{"compound": "Ca5Mg4Rh4", "space_group": "I4/m", "method": "r2SCAN", "single-crystal elastic constant C16 [GPa]": 5.2}
{"compound": "Cd₂GeP₄", "space_group": "Pnma", "method": "HSE06 + spin-orbit coupling", "thermoelectric power of the undoped crystal at 600 K with density-of-states scattering [uV/K]": -24, "thermoelectric power of the undoped crystal at 900 K with density-of-states scattering [uV/K]": -14}
{"compound": "ZnPtY₂", "space_group": "P4/mmm", "method": "r2SCAN", "computed band gap [eV]": 0.00}
{"compound": "C11H12Cl3NO3", "space_group": "P-1", "method": "r²SCAN+rVV10", "EFG tensor eigenvalue Vzz for N [×10²¹ V/m²]": -7.80, "ηQ(N)": 0.45, "magnitude of e²qQ/h at the N site [MHz]": 3.86, "frequency of the uppermost N NQR line [MHz]": 3.33}